DFT results

Formula  Space group  Method  Formation enthalpy [eV atom⁻¹]
Fe8 Mn1 Sb8 Ta6 Ti1  F-43m, cubic  r2SCAN  -0.16